Calculated properties

compound	space group	method	result
VTiCN	R3m, no. 160	PET-OMAD-S (machine-learned potential)	volume of the conventional unit cell (hexagonal axes, 12 atoms) 108.7 Å³; volume per atom 9.062 Å³
MnTeO4	P2/c, no. 13	r2SCAN+U	unit-cell volume 141.8 Å³; number of formula units Z 2
InAl3N3P	P3m1, no. 156	vdW-DF3-opt1	cell volume 112.1 Å³; number of atoms in the cell 8
Zr5Se7O	R3m	DFT-PBEsol	unit cell volume (hexagonal axes, Z = 3) 876.8 Å³
In3AlP3As	R3m, no. 160	DFT-PBE	cell volume (hexagonal axes) 614.2 Å³; number of formula units Z 3
LuAlO3	R32, no. 155	MACE-MPA-0 (machine-learned potential)	unit cell volume (hexagonal axes, 30 atoms) 333.7 Å³
Li2NbI6	R-3, no. 148	r2SCAN+rVV10	unit cell volume (hexagonal axes, Z = 3) 889.4 Å³
Ba2AuSb	R-3m, no. 166	PET-MAD-S 1.6+D3(BJ) (machine-learned potential)	cell volume V (hexagonal axes) 411.7 Å³; number of atoms in the cell 12; volume per atom 34.31 Å³
Zn3As2O6	P21/c, no. 14	DFT-r2SCAN	cell volume V (Z = 4) 678.7 Å³
Na3Li3H4At2	C222, no. 21	DFT-r2SCAN	unit cell volume 426.6 Å³; number of formula units Z 2
HfOs2	Fd-3m, no. 227	DFT-r2SCAN	unit-cell volume 397.2 Å³; number of atoms in the cell 24
La2Ag4Al5	Immm, no. 71	DFT-r2SCAN	unit-cell volume (22 atoms) 466.6 Å³; volume per atom 21.21 Å³
Y2Pd3Pt3Si	P1	PET-MAD-S 1.6 (machine-learned potential)	cell volume V (9 atoms) 158.8 Å³
AgIn	P-6m2	DFT-PBEsol	cell volume 39.83 Å³; number of formula units Z 1
Fe2Ge	P-62m, no. 189	DFT-r2SCAN	unit cell volume (Z = 3) 112.4 Å³; volume per atom 12.49 Å³
tetragonal SrSnO3	I4/mcm, no. 140	DFT-PBE	unit cell volume 274.1 Å³; number of atoms in the cell 20